Calculated properties

crystal & symmetry & theory & result \\
\hline
Hf₅Ta₃N₁₂ & Pm, #6 & DFT (r2SCAN) & ρ_calc 11.73 g/cm³; atomization energy per atom 7.15 eV per atom; Fermi-level density of states 0.13 per eV per atom \\
Fe₃VS₄ & P6₃mc, #186 & r2SCAN+rVV10 & ρ_calc 4.88 g/cm³; E_compound − E_competing phases 10 meV per atom; atomization energy per atom 4.73 eV per atom \\